Computed values

Calculations on NbTaP2 (Pmm2) with PBE yield a cell volume V of 63.93 Å³ and a number of formula units Z of 1.

With rev-vdW-DF2, we obtain for Sn8PdRu (I-4c2) a unit cell volume of 948.8 Å³ and a number of atoms in the cell of 40.

With r²SCAN, we obtain for Sn2TeSeO10 (C2) a volume of the conventional unit cell of 422.3 Å³ and a number of atoms in the cell of 28.

With PBE+U, we obtain for NiEuMg (P213) a volume of the unit cell (12 atoms) of 301.7 Å³.

Calculations on HfTaVC3 (P3m1) with PBE yield a volume of the conventional unit cell of 65.84 Å³ and a number of atoms in the cell of 6.

With PBEsol, we obtain for rubidium tin trichloride (RbSnCl3) (P21/m) a unit cell volume (10 atoms) of 322.2 Å³ and a volume per atom of 32.22 Å³.

Calculations on Cr10MoC3 (Fm-3m) with r²SCAN yield a cell volume of 1252 Å³ and a number of atoms in the cell of 112.

Calculations on NbWGeSi3 (Cm) with SOGGA11 yield a volume of the unit cell (12 atoms) of 178.8 Å³.